Heat capacity at 300 K: theory against experiment

BeAl2O4 (Pnma)
- expt.: 106 J/(mol K) (heat capacity, 298.78 K)
- expt.: 25 cal/(mol K) (heat capacity, chrysoberyl, 298 K)
- expt.: 25.4 cal/(mol K) (heat capacity, 273 to 373 K, mean over range)
- expt.: 106 J/(mol K) (heat capacity, olivine, 298 K)
- calculated, r2SCAN, quasi-harmonic to first order, at constant pressure, with the electrons' part, if any: 105.7 J/(K mol BeAl2O4)
- calculated, a learned potential, quasi-harmonic to first order, at constant pressure, without any electrons' part, on a structure that the potential relaxed and DFT didn't: 104.3 J/(K mol BeAl2O4)

rock-salt BaO (Fm-3m)
- expt.: 45.3 J/(mol K) (heat capacity, 298 K)
- calculated, DFT-LDA: 47.68 J/(K mol BaO)
- calculated, DFT (PBE): 48.8 J/(K mol BaO)
- calculated, DFT (PBEsol): 48.3 J/(K mol BaO)

α-CdSO4
- expt.: 99.6 J/(mol K) (heat capacity, orthorhombic)
- expt.: 100 J/(mol K) (heat capacity, 298 K)
- expt.: 100.4 J/(mol K) (heat capacity, single crystal)
- calculated, r2SCAN meta-GGA: 101 J/(K mol CdSO4)
- calculated, DFT (PBEsol): 102.3 J/(K mol CdSO4)

C15 NbCr2
- expt.: 17.45 cal/(mol K) (heat capacity, 298 K)
- expt.: 17.464 cal/(mol K) (heat capacity, 298 K)
- calculated, DFT (PBEsol): 70.92 J/(K mol NbCr2)
- calculated, r2SCAN meta-GGA: 70.77 J/(K mol NbCr2)
- calculated, PET-OMAD-S (machine-learned potential): 70.62 J/(K mol NbCr2)